Simulation summary

| Compound | Space group | System | Functional | Remark | Result |
|---|---|---|---|---|---|
| Ta₆Mo₅Co | Immm, no. 71 | - | DFT (PBEsol) | - | elastic Debye temperature 361.1 K |
| Mg3BN3 | P4/mmm | Li on Mg's site, site 2h at 0.5 0.5 0.26, in the growth that favours it most | r2SCAN with HSE06 band edges | further charges may be stable | formation energy with Fermi level at valence band top (charge 0) 0.55 eV; formation energy with Fermi level at valence band top (charge -1) 1.15 eV |